DFT results

When BaV$_2$O$_{10}$As$_2$ [P2$_1$/c] is calculated with r2SCAN+U, the mass per unit volume is 4.36 g/cc and the energy relative to the most stable decomposition products is 3 meV atom⁻¹.
We ran HSE06 + SOC on holes in Ba4SrAu2O8 [I4/mmm] and found that its (S²σ/τ)_max at T = 300 K is 10 ×10¹⁰ W/(m K² s), its (S²σ/τ)_max at T = 600 K is 23 ×10¹⁰ W/(m K² s) and its (S²σ/τ)_max at T = 900 K is 29 ×10¹⁰ W/(m K² s).
We ran r2SCAN on La2RhPt3Ga4 [P-4m2] and found that its CIELAB lightness L* is 77, its CIE a* is 0.00, its color parameter b* is 3 and its CIELAB chroma C* is 3.
We ran r2SCAN on alpha-Mg$_2$C$_3$ and found that its energy above the convex hull is 59 meV atom⁻¹, its atomisation energy per atom is 5.19 eV atom⁻¹ and its mass per unit volume is 2.24 g/cc. In experiments on it, the density is 2.21 g/cm³ (X-ray density).